First-principles data

Task: estimate the DFT-HSE06 result for CsTlH (R-3m).
Answer: magnetic moment per formula unit 0.00 μB

Task: estimate the optB86b-vdW result for TiSiTe (I4/mmm, tetragonal).
Answer: net moment 0.00 μB/formula unit